DFT results

Formula	Space group	System	Theory	Remark	Result
potassium sodium chromium oxide KNaCrO4	P3m1, #156	-	r²SCAN	-	calculated E_gap 3.29 eV
Cd3TeS2	Fdd2	S on Cd's site, site 16b at 0.02 0.08 0.51	r²SCAN+rVV10 with HSE06 band edges	further charges may be stable	charge-state transition level (2−/−) referenced to the VBM 1.51 eV; charge-state transition level (2−/−) under the CBM 0.16 eV
ScNbPt2Sn2	Pmn21	holes	HSE06 + spin-orbit coupling	-	Seebeck coefficient S at T = 300 K and doping concentration 1e+18 cm⁻³ 539 μV K⁻¹; Seebeck coefficient S at T = 300 K and doping concentration 1e+19 cm⁻³ 342 μV K⁻¹; Seebeck coefficient S at T = 300 K and doping concentration 1e+20 cm⁻³ 152 μV K⁻¹; Seebeck coefficient S at T = 300 K and doping concentration 1e+21 cm⁻³ 25 μV K⁻¹
yttrium gold oxide YAuO2	P63/mmc, #194	(10-10) surface, 15.3 Å thick layer	r²SCAN	-	valence band maximum below the vacuum level 5.57 eV